DFT results

With r2SCAN+U+rVV10, we obtain for W₂Cl₇ in P4₂/mmc a largest atomic moment of 1.84 μB, a magnetisation of 0.00 T and a lead of parallel spins over the best other order of -66 meV per magnetic atom.

With r2SCAN+U, we obtain for AcCe₃Te₂F₈ in P6̄m2 (remark: the magnetic order is undecided) a largest atomic moment of 0.96 μB and a magnetisation of 0.14 T.

With r2SCAN+U, we obtain for Tc₂MnSrO₆ in Pc a largest atomic moment of 4.22 μB, a magnetisation of 0.00 T and a lead of parallel spins over the best other order of -197.4 meV per magnetic atom.

Calculations on spinel V₂LiO₄ with r2SCAN+U (remark: the magnetic order is undecided) yield a largest atomic moment of 1.38 μB and a lead of parallel spins over the best other order of 3.6 meV per magnetic atom.